Calculated properties

- As4 Ba2 La5 S3 (I4/mmm), compare: mixture: PBEsol against the same mixture relaxed again PBEsol energy relative to the mixture of competing phases 36 meV/atom
- Be8 Ru3 Ti1 (P3m1), compare: mixture: PBEsol against the same mixture relaxed again PBEsol energy relative to the mixture of competing phases 30 meV/atom